Computed values

* InFeO3 (Pm-3m): DFT (PBE) cell volume 54.57 Å³, number of atoms in the cell 5
* rocksalt MgS: DFT (PBEsol) cell volume 138.8 Å³, number of atoms in the cell 8
* Fe2Rh2Pd3 (R3m): r2SCAN meta-GGA (remark: doubtful) cell volume (hexagonal axes) 295.1 Å³, number of formula units Z 3
* K2NbF4 (I4/mmm): PET-MAD-S 1.6 (machine-learned potential) cell volume 242.6 Å³, number of atoms in the cell 14, volume per atom 17.33 Å³
* WTi3Si2V2 (Pm): DFT (PBEsol) cell volume (Z = 1) 115.7 Å³, volume per atom 14.46 Å³
* Ni2IrInB (P4/mmm): r2SCAN meta-GGA cell volume (5 atoms) 63.20 Å³
* PtGa2 (P4/mmm): DFT (PBE) cell volume 52.91 Å³, number of atoms in the cell 3, volume per atom 17.64 Å³
* Bi2SbAsSeTe5 (Pm): PBE+D3(BJ) cell volume 307.9 Å³, number of formula units Z 1
* CsPbI3 (P4/mbm): DFT (PBEsol) cell volume (Z = 2) 470.1 Å³
* SrMnSb2 (Imm2): r2SCAN+rVV10 cell volume 448.2 Å³, number of atoms in the cell 16
* ordered Al0.6In0.4P0.6Sb0.4 (Cm): PET-MAD-S 1.6 (machine-learned potential) cell volume 518.2 Å³, number of atoms in the cell 20
* TaCu2In (Fm-3m): DFT (PBEsol) cell volume 240.7 Å³, number of formula units Z 4